Crystal & Symmetry & Case & Theory & Remark & Result \\
\hline
Mg3Rh5B2 & P4/mbm & - & the RPA on a reaction (on r2SCAN's orbitals) & - & energy to release solid magnesium in the random phase approximation 1.20 eV per Mg atom \\
Mn2CoAl & F-43m & +3% shear strain between [110] and [001] & r2SCAN+rVV10 & doubtful: the run may have ended in a false, metastable or unconverged electronic or spin state & maximum atom-resolved spin moment 3.651 μ_B \\
Li4SnSe4 & Pnma & - & r2SCAN shifted to the HSE06 gap & - & refractive index extrapolated to infinite wavelength 2.24; ε∞ 5.04; refractive index at 589 nm 2.40; static electronic birefringence 0.112; birefringence Δn at 589 nm 0.167; direct absorption edge (α = 1 μm⁻¹) 2.73 eV \\
Sc3ZrPt2 & Pmc21 & - & r²SCAN & - & unscreened Drude plasma frequency ħω_p 2.39 eV; minimum Drude plasma frequency over polarization directions 2.18 eV; first (lowest) plasmon energy 13.51 eV; fraction of incident sunlight absorbed by an opaque specimen 49 %; luminous transmittance of a 10 nm thick film 28 %; width of the hyperbolic region 0.00 eV \\
K2Na2Eu4Nb2O13 & C2/c & - & r²SCAN & - & μ_0M_s 0.82 T \\
CuAgCdGeS2Se2 & C2 & - & PBEsol & - & volume per atom 22.4 Å³/atom \\
FeBrCl2 & Imma & - & HSE06 & - & largest absolute integrated magnetization in any Fe atomic sphere 3.96 μ_B; largest absolute integrated magnetization in any Br atomic sphere 0.22 μ_B; largest absolute integrated magnetization in any Cl atomic sphere 0.18 μ_B \\
DyCuSb2 & P4/nmm & antimony-121 Mössbauer spectra & r²SCAN & - & mean isomer shift δ with respect to InSb 0.20 mm/s \\
BaPd4Sb4 & Cmc21 & no spin & r²SCAN & - & volume per atom 23.9 Å³/atom \\
Ni3(PO4)2 & Cmce & - & r2SCAN+U & - & μ_0M_s 0.19 T \\
HfZr2NbN4 & P2/m & - & r²SCAN & - & 5d orbital population per Hf atom (occupied states) 2.3; barycentre of the filled part of the Hf 5d band referenced to the Fermi energy -4.96 eV; 4d orbital population per Zr atom (occupied states) 2.4; barycentre of the filled part of the Zr 4d band referenced to the Fermi energy -4.50 eV; 4d orbital population per Nb atom (occupied states) 3.6; barycentre of the filled part of the Nb 4d band referenced to the Fermi energy -3.73 eV \\
Y6PtS4 & Cmcm & - & r²SCAN & - & energy above hull (E_hull) 0.0 meV/atom; cohesive energy of the solid 5.77 eV/atom; theoretical density 5.68 g cm⁻³; formation energy per atom including spin-orbit coupling -1.933 eV/atom \\
CuSbAsTe & R-3m & - & r2SCAN+rVV10 & - & 5p orbital population per Te atom (occupied states) 4.5; barycentre of the filled part of the Te 5p band referenced to the Fermi energy -3.19 eV \\
Fe2Pd & Fd-3m & - & r²SCAN & - & perceptual lightness L* 78; redness (a*) -1; CIELAB yellow-blue coordinate b* -4; C* value in CIELAB color space 4 \\
Y4RhTe2Se & P2/m & - & r2SCAN+rVV10 & - & stiffness coefficient c11 107 GPa; stiffness coefficient c12 43.0 GPa; stiffness coefficient c13 47.0 GPa; stiffness coefficient c22 117 GPa; stiffness coefficient c23 50.1 GPa; stiffness coefficient c33 104 GPa \\
Li5Ga2Al2 & P-3m1 & - & PBEsol & - & ΔEf -0.26 eV/atom \\